Calculated properties

We ran DFT-PBEsol on Hg2ZnSeTe2 (#156) (remark: doubtful: two programs disagree under PBEsol) and found that its lattice thermal conductivity across the c axis at 300 K is 1.554 W/(m K). When HgZnTe2 (#115) is calculated with DFT-PBEsol (remark: doubtful: two programs disagree under PBEsol), the lattice thermal conductivity across the c axis at 300 K is 2.575 W/(m K).